When trigonal Hf4SSeTe6 in P3m1 is calculated with rev-vdW-DF2, the cell volume (12 atoms) is 348.4 Å³ and the volume per atom is 29.03 Å³. When cubic AlFeMnW in F-43m is calculated with DFT-r2SCAN, the cell volume is 196.8 Å³ and the number of formula units Z is 4. When monoclinic AgBiSe4Sn2 in Cm is calculated with HSEsol, the cell volume (16 atoms) is 407.4 Å³ and the volume per atom is 25.46 Å³. We ran DFT-HSE06 on tetragonal Pt5SiZn in P4/mmm and found that its cell volume (7 atoms) is 105.6 Å³. When KCo2P2 in I4/mmm is calculated with vdW-DF3-opt2, the cell volume is 171.9 Å³ and the number of atoms in the cell is 10. When rhombohedral AgSbSe2 in R-3m is calculated with DFT-PBEsol, the cell volume (hexagonal axes, 12 atoms) is 273.5 Å³. When cubic Ga2Mg in Fd-3m is calculated with DFT-r2SCAN, the cell volume is 441.6 Å³, the number of atoms in the cell is 24 and the volume per atom is 18.40 Å³. We ran CHGNet 0.3.0 (machine-learned potential) on rhombohedral O3SbSc in R3m and found that its cell volume (hexagonal axes) is 233.3 Å³ and its number of formula units Z is 3. When TaWSe5 in C2/c is calculated with DFT-PBEsol, the cell volume (Z = 4) is 683.6 Å³. We ran DFT-PBEsol on Pd2S3 in R-3 and found that its cell volume (hexagonal axes) is 538.9 Å³, its number of formula units Z is 6 and its volume per atom is 17.96 Å³. When BaPbAl4O2(BO3)4 in R-3 is calculated with DFT-r2SCAN, the cell volume (hexagonal axes, Z = 3) is 1046 Å³. We ran r2SCAN+rVV10 on cotunnite-type CaH2 in Pnma and found that its cell volume is 140.0 Å³ and its number of atoms in the cell is 12. When hexagonal AgNiO2 in P6_3/mmc is calculated with r2SCAN+rVV10, the cell volume (Z = 2) is 89.44 Å³. When Zr2FeSi3 in P63/mmc is calculated with DFT-PBEsol, the cell volume is 172.0 Å³ and the number of atoms in the cell is 12. When triclinic CaCl6FeNa2 in P1 is calculated with r2SCAN+U, the cell volume (Z = 1) is 241.7 Å³ and the volume per atom is 24.17 Å³. We ran SOGGA on cubic LiOsPbV in F-43m and found that its cell volume is 242.2 Å³ and its number of atoms in the cell is 16.